{"formula": "hafnium zirconium titanium oxide HfZr2TiO8", "sg": "P-42m, #111", "case": "biaxial ε∥ = +0.5%, (100) plane", "xc": "DFT (PBEsol)", "remark": "without LO-TO splitting", "highest Γ-point phonon frequency [1/cm]": 723}
{"formula": "CsYCdSe3", "sg": "Cmcm", "xc": "DFT (PBEsol)", "remark": "without LO-TO splitting", "highest Γ-point phonon frequency [1/cm]": 214}
{"formula": "intermetallic PtZn2In", "sg": "I-4m2, #119", "xc": "DFT (PBEsol)", "remark": "without LO-TO splitting", "highest Γ-point phonon frequency [1/cm]": 186}
{"formula": "As1 In2 N1", "sg": "P4/mmm, #123", "case": "under 2 GPa pressure", "xc": "hybrid DFT (HSE06)", "remark": "without LO-TO splitting", "highest Γ-point phonon frequency [1/cm]": 266}
{"formula": "intermetallic CaCdLaAg", "sg": "P4mm, #99", "xc": "PET-OMat-S (machine-learned potential)", "remark": "without LO-TO splitting", "highest Γ-point phonon frequency [1/cm]": 153}
{"formula": "MgPt2Al", "sg": "P4/mmm", "xc": "MACE-MPA-0 (machine-learned potential)", "remark": "without LO-TO splitting", "highest Γ-point phonon frequency [1/cm]": 298}
{"formula": "intermetallic Au2Ga", "sg": "Fm-3m, #225", "xc": "AM05", "remark": "without LO-TO splitting", "highest Γ-point phonon frequency [1/cm]": 177}
{"formula": "Ca2TaMoO6", "sg": "P21/c", "xc": "r2SCAN+U", "remark": "without LO-TO splitting", "highest Γ-point phonon frequency [1/cm]": 805}
{"formula": "P2 S6 Sc1", "sg": "R3, #146", "xc": "r2SCAN+rVV10", "remark": "without LO-TO splitting", "highest Γ-point phonon frequency [1/cm]": 572}
{"formula": "aluminum hafnium niobium oxide AlHfNbO6", "sg": "P-31c, #163", "xc": "DFT (r2SCAN)", "remark": "without LO-TO splitting", "highest Γ-point phonon frequency [1/cm]": 741}
{"formula": "PdGa2", "sg": "Fm-3m", "xc": "DFT (r2SCAN)", "remark": "without LO-TO splitting", "highest Γ-point phonon frequency [1/cm]": 178}
{"formula": "tantalum cobalt germanide Ta3Co4Ge4", "sg": "Immm, #71", "xc": "DFT (PBEsol)", "remark": "without LO-TO splitting", "highest Γ-point phonon frequency [1/cm]": 336}